According to DFT (PBEsol), tetragonal CuTiSi2 (space group P4/nmm) has a lowest optical-branch frequency at the BZ center (negative for an imaginary mode) of 148.1 cm^-1.
According to r2SCAN+rVV10, orthorhombic Co5V4MgLi3Ge5 (space group Imm2) has a theoretical energy band gap of 0.51 eV.
According to r2SCAN meta-GGA, HfO2 with a largely disordered Y3Al overlayer, interfacial oxygen 4.5 nm⁻² (remark: a learned potential made the glass) has a work function of the metal surface exposed by separating the interface of 3.099 eV.
According to GW (G0W0 from r2SCAN), alpha-SrCN2 (space group Pnma) has a theoretical direct band gap of 6.57 eV, a VBM quasiparticle weight Z of 0.80, a CBM quasiparticle weight Z of 0.86, a theoretical band gap including spin-orbit coupling of 5.96 eV and a theoretical direct band gap with SOC of 6.57 eV.
At the r2SCAN+U level, monoclinic FeAs3O9 (space group Cc) shows an elastic tensor component C11 of 96.9 GPa, an elastic tensor component C12 of 43.8 GPa, an elastic tensor component C13 of 20.5 GPa, an elastic tensor component C22 of 106 GPa, an elastic tensor component C23 of 30.6 GPa and an elastic tensor component C33 of 67.5 GPa.
According to optB88-vdW, tetragonal MoV2Nb (110) (space group P4/mmm) (film 4.3 angstroms in thickness) (remark: doubtful: it includes the strain energy of another functional's geometry) has a surface energy γ of 2.60 J m⁻².
According to r2SCAN + spin-orbit coupling, electrons in CdIn2SnAs4 (space group I-42m) (remark: The undoped crystal's own electrons and holes change the coefficient by 10 μV/K or more up to 10¹⁸ per cm³ at 600 K and up to 10¹⁸ at 900 K, and the second set's often at heavier doping and lower temperature too. Those values hang on the gap, and on giving electrons and holes the same relaxation time. r2SCAN usually makes a gap too narrow. HSE06 gives these bands a gap of 0.30 eV) has a peak relaxation-time-normalized power factor at 300 K of 0.43 ×10¹⁰ W/(m K² s), a peak relaxation-time-normalized power factor at 600 K of 1.5 ×10¹⁰ W/(m K² s) and a peak relaxation-time-normalized power factor at 900 K of 3.1 ×10¹⁰ W/(m K² s).
According to HSE06+D3, Hg2Ge2AsP3 (space group C2) has a ΔHf of -0.01 eV atom⁻¹.
At the r2SCAN meta-GGA level, a neutral S vacancy (V_S) in rocksalt scandium monosulfide (space group Fm-3m) (S-rich) shows a formation energy E_f of 4.26 eV.
At the r2SCAN+U level, Fe5Gd3O12 garnet shows a ΔHf of -2.54 eV atom⁻¹.
According to PET-OMat-S+D3(BJ) (machine-learned potential), ScIn4N5 (space group I-4m2) has an atomic volume of 15.5 Å³ per atom.
According to rVV10, monoclinic ZrS2Br2 (space group C2/m) ((001) in-plane biaxial strain of +1%) has a lowest optical-branch frequency at the BZ center (negative for an imaginary mode) of 58.52 cm^-1.
At the optB88-vdW level, TiPtTe4 (space group P-3m1) shows a lowest optical-branch frequency at the BZ center (negative for an imaginary mode) of 25.55 cm^-1.
According to r2SCAN meta-GGA, tetragonal SnZn2Pd4Ti (space group P4/mmm) has an electronic density of states at the Fermi level N(EF) of 0.61 per eV per atom.
At the r2SCAN+rVV10 level, trigonal zirconium monochloride (space group P-3m1) shows an elastic tensor component C11 of 131 GPa, an elastic tensor component C12 of 59.2 GPa, an elastic tensor component C13 of 11.1 GPa, an elastic tensor component C33 of 57.2 GPa and an elastic tensor component C14 of 3.3 GPa.
At the PBE0 level, the vacancy-H pair (V_O–H_i) in B1 magnesium oxide (remark: the atom fills the vacancy) shows a pair binding energy ((V_O-H_i)[+] from V_O[0] + H_i[+], positive means attraction) of 3.99 eV.
According to r2SCAN meta-GGA, tetragonal PtFe2Nb (space group P4/mmm) has a net magnetization of 0.72 μB/atom.
At the CAM-B3LYP level, an As-for-Se substitution (As_Se) in trigonal ordered In0.25Ga0.75Te0.75Se0.25 (space group P3m1) (1-in-4 replacement) shows a theoretical largest eigenvalue gap in the neighborhood of the Fermi level of 1.258 eV and a theoretical energy of the lowest unoccupied state relative to the highest occupied state of 0.000 eV.
At the B3LYP level, bcc chromium shows an a-axis lattice constant of 3.057 Å. As measured, it has a = 2.885 Å (bcc).
At the r2SCAN meta-GGA level, orthorhombic Zr2LaF11 (space group Ibam) shows a static dielectric constant κ of 8.5.
According to r2SCAN meta-GGA, orthorhombic InFe2La (space group Pmma) has a net magnetization of 1.09 μB/atom.
According to r2SCAN + spin-orbit coupling, free carriers (electrons) in tetragonal Al2BiSe4 (space group P4/nnc) has a Seebeck coefficient α for a doping density of 1e+18/cm³ at 300 K of -664 μV/K, a Seebeck coefficient α for a doping density of 1e+19/cm³ at 300 K of -466 μV/K, a Seebeck coefficient α for a doping density of 1e+20/cm³ at 300 K of -266 μV/K and a Seebeck coefficient α for a doping density of 1e+21/cm³ at 300 K of -63 μV/K.
According to r2SCAN meta-GGA, monoclinic zinc diarsenide has a density ρ of 5.12 g/cm3, a signed distance to the hull of all other phases (positive above) of -91 meV per atom and a cohesive energy of the solid of 2.63 eV atom⁻¹. When it is measured, the density is 5.08 g/cm³.
According to DFT (PBEsol), orthorhombic Al3RhIr2 (space group Cmmm) ((001) in-plane biaxial strain of +1%) (remark: without LO-TO splitting) has a highest Γ-point phonon frequency of 357 cm^-1.
At the r2SCAN+U level, rhombohedral Ni2YSbO6 (space group R3) (at 300 kelvin) shows a phononic part of the thermal conductivity for heat flow along the crystallographic a axis of 8.9 W/mK, a b-direction phonon thermal conductivity kph of 8.9 W/mK and a lattice part of the thermal conductivity along c of 9.1 W/mK.
According to r2SCAN + spin-orbit coupling, free carriers (electrons) in orthorhombic barium hafnium sulfide (space group Pnma) has a peak relaxation-time-normalized power factor at 300 K of 17 ×10¹⁰ W/(m K² s), a peak relaxation-time-normalized power factor at 600 K of 45 ×10¹⁰ W/(m K² s) and a peak relaxation-time-normalized power factor at 900 K of 72 ×10¹⁰ W/(m K² s).
According to r2SCAN+rVV10, cubic Pd3NbSe4 (space group P-43m) has a Re(ε) at 633 nm of 3.4 and a dielectric loss factor ε″ at 633 nm wavelength of 3.4.
According to r2SCAN+rVV10, an In (110) (I4/mmm)/MgCO3 (10-14) (R-3c) junction (remark: this method failed a lab check: work of separation) has a separation work of 0.278 J m⁻².
At the r2SCAN meta-GGA level, hexagonal Ga3Pd2Y (space group P6/mmm) shows an incompressibility of 124 GPa.
At the r2SCAN+rVV10 level, tetragonal bismuth oxytelluride (space group I4/mmm) shows a ΔHf of -1.02 eV atom⁻¹.
At the HSE06 hybrid DFT level, orthorhombic Mn2Ba3S6 (space group Fmmm) shows a largest atomic spin magnetic moment of 3.920 μB.
According to HSE06 hybrid DFT, the N-Y pair (N_O–Y_Al) in α-alumina (remark: the host may rearrange around N_O–Y_Al(+3)) has a M_tot (q = +3) of 0 μB.